Calculated properties

When calcite-type aluminium orthoborate is calculated with r2SCAN, the principal component of the electric field gradient at the aluminum site is -0.60 ×10²¹ V/m², the Al quadrupolar asymmetry parameter ηQ is 0.00, the Al quadrupolar coupling constant CQ (absolute value) is 2.14 MHz, the highest-frequency Al NQR line is 0.641 MHz, the principal component of the electric field gradient at the boron site is 2.96 ×10²¹ V/m² and the B quadrupolar asymmetry parameter ηQ is 0.00. We ran r²SCAN with HSE06 band edges on a Ba vacancy defect in barium calcium tungsten oxide (#87) (remark: further charges may be stable) and found that its trap depth Ec − Et (1-/2+) is 3.48 eV, its trap level Et − Ev (2-/1-) is 1.22 eV and its trap depth Ec − Et (2-/1-) is 3.11 eV. When Cs4Co2Mo2N7 (#2) is calculated with r2SCAN, the density is 4.97 g/cm^3, the ΔE vs. competing phases is 90 meV atom⁻¹ and the cohesive energy (E_coh) is 4.16 eV/atom. When Mn2FeSe3 (#129) (double counting: fixed, bands: pbesol, kelvin: 600) is calculated with PBEsol+DMFT at 600 K with a fixed double counting, the smaller of the magnetic-ion shares of the valence and conduction band edge states in DMFT, taken as 0 when no gap exists or a wide band sets it is 0.00 % and the average long-lived magnetic moment of the Mn atoms from DMFT is 4.44 Bohr magnetons. We ran B3PW91 on HgB2C8N8 (#164) (under 0.5 GPa) and found that its calculated direct gap Eg,dir is 6.697 eV. When ordered GeS0.5Te0.5 (#26) is calculated with PBEsol, the E_form is -0.05 eV/atom. When Ba5In2Bi (#140) is calculated with r2SCAN, the Ba-5d N(EF) per eV per Ba atom is 0.47, the In-5s N(EF) per eV per In atom is 0.022, the In-5p N(EF) per eV per In atom is 0.63, the Bi-6s N(EF) per eV per Bi atom is 0.004 and the Bi-6p N(EF) per eV per Bi atom is 0.062. When a substitutional In atom adjacent to a substitutional N atom in diamond cubic elemental silicon is calculated with HSE06, the binding energy of the complex (energy cost of separating the pair) for (In(Si)–N(Si))^{0} formed from In(Si)^{1-} + N(Si)^{1+} is 1.75 eV. When BaSr2TiO5 (Immm) (at 300 K) is calculated with r2SCAN, the Λ_median of heat-carrying phonons is 7.2 nm, the median heat-carrier speed is 2.7 km s⁻¹ and the median lifetime of the phonons responsible for heat conduction is 2.9 ps. When C on O's site in corundum-type In2O3 (R-3c) is calculated with DD-RSH-CAM (remark: further charges may be stable), the trap level Et − Ev (3+/4+) is 2.79 eV, the trap depth Ec − Et (3+/4+) is 0.91 eV, the trap level Et − Ev (2+/3+) is 3.36 eV, the trap depth Ec − Et (2+/3+) is 0.34 eV, the trap level Et − Ev (1-/2+) is 3.42 eV and the trap depth Ec − Et (1-/2+) is 0.28 eV. We ran r2SCAN on Li2PdF4 (#14) and found that its average volume per atom is 10.7 Å3/atom. When the Cd3SSeTe(10-10) surface (#186) (t_film = 7.5 Å) is calculated with HSE06, the conduction band minimum below the vacuum level is 3.94 eV. We ran PBEsol on gadolinium orthovanadate (#141) and found that its E_form is -3.07 eV/atom. We ran r2SCAN on ordered CdSe0.5S0.5 (#33) (temperature: 300) and found that its c-axis lattice thermal conductivity at 300 K from the Boltzmann transport equation with r2SCAN is 7.34 W/m·K. We ran r2SCAN on Cu2MnGeTe2S2 (#42) and found that its principal component of the electric field gradient at the copper site is 2.19 ×10²¹ V/m², its Cu quadrupolar asymmetry parameter ηQ is 0.37, its Cu quadrupolar coupling constant CQ (absolute value) is 11.6 MHz, its highest-frequency Cu NQR line is 5.95 MHz, its principal component of the electric field gradient at the manganese site is -4.03 ×10²¹ V/m² and its Mn quadrupolar asymmetry parameter ηQ is 0.17. When K3(B12H12)I (#166) is calculated with r2SCAN (remark: has imaginary modes), the static dielectric constant κ is 9.4. We ran r²SCAN+rVV10 on monolayer GeSe on Sn(100) and found that its unrelaxed work of adhesion is 0.535 J m⁻², its height of the monolayer above the substrate surface is 3.211 Å, its work function Φ of the contact is 4.155 eV and its change in E_vac after adding the 2D layer is 0.147 eV. We ran HSE06 on LaCuSi3 (I4mm) and found that its bulk modulus K is 97 GPa. When the Cs2Mn3Te4(010) surface (#72) (outermost layer Mn, subsurface CsTe2, from the bulk band edges) is calculated with r²SCAN+rVV10, the VBM depth below vacuum is 5.22 eV. When Mg3WN4 (#31) is calculated with r2SCAN, the longitudinal piezoelectric e constant maximised over direction is 1.32 C/m2, the maximum longitudinal piezoelectric strain coefficient is 14.3 pC/N, the highest piezoelectric d constant for shear deformation is 15.9 pC/N, the abs(dh) is 3.4 pC/N, the max. longitudinal piezo voltage constant g is 127 mV m/N and the max. thickness-mode k² is 10.9 %. We ran r²SCAN+rVV10 on (O2)BiF6 (#2) and found that its principal component of the electric field gradient at the bismuth site is -5.73 ×10²¹ V/m², its Bi quadrupolar asymmetry parameter ηQ is 0.62, its Bi quadrupolar coupling constant CQ (absolute value) is 58.5 MHz and its highest-frequency Bi NQR line is 9.43 MHz. When V4W4Cr (I4/mmm) is calculated with r2SCAN, the imaginary part of the dielectric constant due to interband transitions at 0.5 eV is 62, the imaginary part of the dielectric constant due to interband transitions at 0.75 eV is 44, the imaginary part of the dielectric constant due to interband transitions at 1 eV is 33, the imaginary part of the dielectric constant due to interband transitions at 1.25 eV is 29, the imaginary part of the dielectric constant due to interband transitions at 1.5 eV is 29 and the imaginary part of the dielectric constant due to interband transitions at 2 eV is 25. We ran r²SCAN+rVV10 on C6H10N4O8S2Zn (#2) and found that its electron effective mass at 13° from [10−1] is 3.9 m0 and its electron effective mass along a direction 19° from [100] is 7.2 m0. When ZrHI3 (#46) is calculated with HSE06, the calculated bandgap energy is 2.75 eV.